Simulation summary

Q: What does DFT-r2SCAN give for Si: silicon with 1 C, 1 O, 1 Si and 1 H added, structure 704426?
A: The energy change from the start is -0.07 eV.